Calculated properties

formula, space group, case, functional, onset voltage of reduction relative to lithium [V], specific capacity for the first step of reduction by lithium [mAh/g]
Cd2Ta2O7, No. 227, metal: Li, r²SCAN, 2.22, 77